Computed values

niobium monoarsenide [I4$_1$md, No. 109] ((110) plane strained biaxially by +2%) was studied in LDA, where its energy relative to the unstrained cell equals 16.45 meV/atom and its mean in-plane stress, positive in tension equals 7.571 GPa.